Calculated properties

HSE06+D3 predicts that monoclinic Au2Ga2Se3S (space group Pm, no. 6) has a unit cell volume (8 atoms) of 201.0 Å³.
r²SCAN+rVV10 predicts that CsCuTe4 (space group P213) has a unit cell volume (Z = 4) of 998.2 Å³.
GGA-PBEsol gives monoclinic Ta2AsP (space group Cm, no. 8) a unit cell volume of 260.1 Å³, a number of formula units Z of 4 and a volume per atom of 16.26 Å³.
MACE-MPA-0 (machine-learned potential) predicts that orthorhombic Hf3VCN3 (space group Amm2, no. 38) has a unit cell volume (Z = 2) of 179.2 Å³ and a volume per atom of 11.20 Å³.
AM05 predicts that hexagonal Cu2TeSe (space group P-6m2, no. 187) has a unit cell volume of 74.36 Å³ and a number of atoms in the cell of 4.
PET-OMat-S (machine-learned potential) gives tetragonal FeNiCdPb (space group P4mm, no. 99) a unit cell volume (Z = 1) of 69.54 Å³.
PET-MAD-S 1.6 (machine-learned potential) gives orthorhombic InYAl2N4 (space group Pmm2, no. 25) a unit cell volume of 101.9 Å³, a number of formula units Z of 1 and a volume per atom of 12.74 Å³.
GFN1-xTB (tight binding) predicts that tetragonal Ti8Sn (space group I4/mmm, no. 139) has a unit cell volume (18 atoms) of 326.4 Å³.
r2SCAN meta-GGA gives monoclinic LiSbP2O7 (space group P21, no. 4) a unit cell volume (Z = 2) of 311.7 Å³.
PBE+U gives EuLa2Te4 (space group I-42d) a unit cell volume (28 atoms) of 928.5 Å³.
vdW-DF3-opt2 predicts that Mg2TeS (space group P-4m2) has a unit cell volume of 111.1 Å³ and a number of formula units Z of 1.
r2SCAN meta-GGA predicts that orthorhombic CaCrOTe (space group Pmn21, no. 31) (remark: doubtful) has a unit cell volume (Z = 4) of 341.6 Å³.
r2SCAN meta-GGA predicts that hexagonal silicon carbide (SiC) (space group P63/mmc, no. 194) has a unit cell volume of 33.22 Å³ and a number of formula units Z of 2.
HSE06 hybrid DFT predicts that triclinic Sm4Fe3TiO12 (space group P-1, no. 2) has a unit cell volume (Z = 1) of 234.8 Å³.
GGA-PBEsol predicts that monoclinic MgHg2 (space group C2/m, no. 12) has a unit cell volume of 252.8 Å³ and a number of atoms in the cell of 12.
r²SCAN+D3(BJ) gives SrLiBi (space group I41md) a unit cell volume of 357.0 Å³ and a number of atoms in the cell of 12.